Simulation summary

According to r2SCAN, Ag7V8O24 in P1 (remark: the magnetic order is undecided) has a magnetic moment per formula unit of 0.99 μB.
According to r2SCAN, SrZnGaP2 in R-3m has a magnetic moment per formula unit of 0.00 μB.
According to r²SCAN+rVV10, MoNSeO7 in P1 has a magnetic moment per formula unit of 0.00 μB.
According to HSE06, Cu2CdSiSe4 in Pmn21 has a total magnetization of 0.00 μB per formula unit.
At the r²SCAN+U level, LiMn(PO4)F in P-1 shows a total spin moment of 0.00 μB per formula unit.
At the HSE06 level, LiBC in F-43m shows a magnetic moment of 0.00 μB/formula unit.
At the r2SCAN level, Bi3V3O11 in R-3 shows a total magnetic moment per formula unit of 2.00 μB.
According to r2SCAN, Y8RuAu2 in C2/m has a total magnetic moment of 0.60 μB per formula unit.
According to TASK, CuCrS2 in P63/mmc (remark: another spin order may be lower) has a total spin moment of 3.01 μB per formula unit.
At the r²SCAN+rVV10 level, Pt2SnSiSe2 in R3 shows a net moment per formula unit of 0.00 μB.
According to HSE03, Ag3MnF7 in Cm (remark: other calculations of this phase find no net moment) has a magnetic moment per formula unit of 3.00 μB.
According to r²SCAN+rVV10, YZnAsO in R-3m has a total magnetic moment of 0.00 μB per formula unit.
According to r²SCAN+rVV10, Cr2Mo2Te5 in P-1 (remark: the magnetic order is undecided) has a total spin moment of 6.46 μB/formula unit.
At the r²SCAN+rVV10 level, V4MoSe9S in R3m shows a magnetic moment per formula unit of 0.00 μB.
According to r²SCAN+rVV10, GdFeO3-type BaZrS3 has a total spin moment of 0.00 μB/formula unit.
According to PBE+D3, Ba2BiSbI2 in P-4m2 has a total magnetization of 0.00 μB per formula unit.
According to r2SCAN, ZrTaCrC in P-6m2 (remark: another spin order may be lower) has a magnetic moment of 1.86 μB/formula unit.
According to r²SCAN+rVV10, NiMnF8 in I-4 has a magnetic moment per formula unit of 0.00 μB.
According to r²SCAN+rVV10, Bi2SbTe3 in P-3m1 has a magnetic moment of 0.00 μB per formula unit.
According to PBE+U, BiNi2GaO6 in R3 has a total magnetic moment of 0.00 μB per formula unit.
At the r²SCAN+rVV10 level, BiRhRuO6 in P21/c shows a total magnetic moment of 0.00 μB per formula unit.
At the PBE level, delta-Ni2Si shows a total magnetic moment per formula unit of 0.00 μB.
At the r2SCAN level, Ti12NiAl3 in P4/mmm shows a total spin moment per formula unit of 0.00 μB.
At the r2SCAN level, Mg2TiO4 in P1 shows a total magnetization of 0.00 μB per formula unit.
According to r2SCAN, RuSi2P4 in P1 has a magnetic moment of 0.00 μB per formula unit.
According to r2SCAN, HoAlB4 in Pbam (remark: 4f moments left out) has a magnetic moment per formula unit of 0.00 μB.
According to PBE, Li13Si3 in C2/m has a magnetic moment per formula unit of 0.00 μB.
At the r2SCAN level, Th13Co8Au6Pb13 in R3 (remark: the magnetic order is undecided) shows a total spin moment per formula unit of 0.00 μB.
At the r²SCAN+U level, Fe2PdO6 in P312 shows a magnetic moment of 0.00 μB/formula unit.
At the r2SCAN level, Fe3Co in Cmmm shows a total spin moment of 9.85 μB per formula unit.
At the r²SCAN+rVV10 level, Pb2Ni5O12 in P2/m shows a total magnetic moment per formula unit of 0.00 μB.
According to HSE06, BaNi2Sn2O7 in I4/mmm (remark: not the ground state) has a total spin moment per formula unit of 4.00 μB.